1. ScNiGe (Pnma): r2SCAN total magnetic moment per formula unit 0.00 μB
2. BeMn3Se4 (R3m): AM05 (remark: not the ground state) magnetic moment 14.95 μB per formula unit
3. Cu2GeS4Zn (P-42c, tetragonal): r2SCAN total magnetic moment 0.00 μB per formula unit
4. AcRu2Si2 (I4/mmm, tetragonal): PBE magnetic moment per formula unit 0.00 μB
5. rock salt NZr (Fm-3m, cubic): PBEsol total magnetization per formula unit 0.00 μB
6. ReAl31Sb8As24 (R3m): r2SCAN+rVV10 total magnetic moment 0.00 μB per formula unit
7. La6Cu7GaO14 (R-3): PBEsol total magnetic moment 0.00 μB per formula unit
8. Ba2H2Zn (I4/mmm, tetragonal): r2SCAN+rVV10 net magnetic moment 0.00 μB/formula unit
9. InO2V (C2/m, monoclinic): r2SCAN+U (remark: the magnetic order is undecided) net magnetic moment 0.00 μB per formula unit
10. Mn2Co3Ga3 (Fmmm): r2SCAN total spin moment 11.79 μB/formula unit
11. AlCuSTe (I212121, orthorhombic): r2SCAN+rVV10 net magnetic moment 0.00 μB per formula unit
12. Fe2Se (Cmcm, orthorhombic): r2SCAN+rVV10 total spin moment 0.00 μB/formula unit
13. FeRu2Rh (I-4m2): PBEsol (remark: not the ground state) total moment μ_tot 2.10 μB per formula unit
14. Cl8CrGe2Na (P-1, triclinic): r2SCAN+U+rVV10 magnetic moment 3.0 μB/formula unit
15. CsO3RbSn (C2/c, monoclinic): r2SCAN total magnetic moment per formula unit 0.00 μB
16. Gd3PbPt2Y2 (C2/m, monoclinic): r2SCAN (remark: the magnetic order is undecided) net moment per formula unit 0.00 μB